r²SCAN run on V₂MnRh₃ [Cmmm] finished: real part of the dielectric function at 633 nm = 1.5, imaginary part of the relative permittivity at 633 nm = 40
r2SCAN+rVV10 run on Cs₂Pd₂ThTe₄ [C2/m] finished: real part of the dielectric function at 633 nm = 9.4, imaginary part of the relative permittivity at 633 nm = 3.3
r2SCAN+rVV10 run on SrCuSn₂Se₄ [Cmcm] finished: real part of the dielectric function at 633 nm = 12, imaginary part of the relative permittivity at 633 nm = 3.5
r2SCAN+rVV10 run on Hg5Te4S [R3m] finished: real part of the dielectric function at 633 nm = 12, imaginary part of the relative permittivity at 633 nm = 10
r²SCAN run on YRu2As2 [I4/mmm] finished: real part of the dielectric function at 633 nm = 6.8, imaginary part of the relative permittivity at 633 nm = 16
r²SCAN run on Cu₂ZrSb₂O₄Se₂ [I4/mmm] finished: real part of the dielectric function at 633 nm = 11, imaginary part of the relative permittivity at 633 nm = 11
r2SCAN+rVV10 run on Ca₂LaMgN [P4/mmm] finished: real part of the dielectric function at 633 nm = 7.3, imaginary part of the relative permittivity at 633 nm = 9.2
r²SCAN run on Ba₃Au₂Al₇ [R-3m] finished: real part of the dielectric function at 633 nm = -6.1, imaginary part of the relative permittivity at 633 nm = 19
r²SCAN run on LaAg₂Al₁₀ [Fmmm] finished: real part of the dielectric function at 633 nm = -26, imaginary part of the relative permittivity at 633 nm = 27
r²SCAN run on ordered Mg₁.₅Zn₀.₅Sn [Ibam] finished: real part of the dielectric function at 633 nm = 37, imaginary part of the relative permittivity at 633 nm = 40
r2SCAN+rVV10 run on PdPt₃In₂Te₆ [P-3m1] finished: real part of the dielectric function at 633 nm = 0.42, imaginary part of the relative permittivity at 633 nm = 24
r²SCAN run on VNi₂Al₅ [I4/mmm] finished: real part of the dielectric function at 633 nm = 5.4, imaginary part of the relative permittivity at 633 nm = 27
r²SCAN run on Ag₂AsS₃ [Imm2] finished: real part of the dielectric function at 633 nm = 5.3, imaginary part of the relative permittivity at 633 nm = 2.5
r²SCAN run on Hf₃ZnAl₂ [P4/mmm] finished: real part of the dielectric function at 633 nm = -0.49, imaginary part of the relative permittivity at 633 nm = 16
r²SCAN run on Rh₂HfAl [I4/mmm] finished: real part of the dielectric function at 633 nm = 6.0, imaginary part of the relative permittivity at 633 nm = 19
r²SCAN run on Ca₂NiPd₃Ge₄ [P-4m2] finished: real part of the dielectric function at 633 nm = -10, imaginary part of the relative permittivity at 633 nm = 10
r2SCAN+rVV10 run on Sc4BiSb3 [I4/mmm] finished: real part of the dielectric function at 633 nm = 8.2, imaginary part of the relative permittivity at 633 nm = 16
r²SCAN run on In5Te [Cmmm] finished: real part of the dielectric function at 633 nm = -22, imaginary part of the relative permittivity at 633 nm = 22
r²SCAN run on Ca₂Pd₃AuGa₄ [P-4m2] finished: real part of the dielectric function at 633 nm = -15, imaginary part of the relative permittivity at 633 nm = 11
r²SCAN run on Ru2Sn3 [P-4c2] finished: real part of the dielectric function at 633 nm = 15, imaginary part of the relative permittivity at 633 nm = 20
r²SCAN run on Ca2Cu7Ga [P-4m2] finished: real part of the dielectric function at 633 nm = -15, imaginary part of the relative permittivity at 633 nm = 8.7
r²SCAN run on SrIr₂GeSi [P4/nmm] finished: real part of the dielectric function at 633 nm = -6.4, imaginary part of the relative permittivity at 633 nm = 14
r²SCAN run on LaMg₂AuGe [I4mm] finished: real part of the dielectric function at 633 nm = -5.3, imaginary part of the relative permittivity at 633 nm = 27
r²SCAN run on TiTaNb₁₄ [Cmmm] finished: real part of the dielectric function at 633 nm = -3.5, imaginary part of the relative permittivity at 633 nm = 16